DFT results

Formula  Symmetry  Method  Remark  Result
ScSbSe3  P21/m  r²SCAN+rVV10  -  mean Bader basin volume (Sc) 11.0 Å³; mean Bader basin volume (Sb) 22.4 Å³; mean Bader basin volume (Se) 32.7 Å³
amorphous Fe–Co–B alloy (70 at.% Fe, 5 at.% Co and 25 at.% B)  -  r2SCAN meta-GGA  a learned potential made the glass  harmonic heat capacity (100 K) 0.231 J/(g K); harmonic heat capacity (150 K) 0.334 J/(g K); harmonic heat capacity (200 K) 0.399 J/(g K); harmonic heat capacity (250 K) 0.441 J/(g K); harmonic heat capacity (300 K) 0.469 J/(g K); harmonic heat capacity (400 K) 0.503 J/(g K)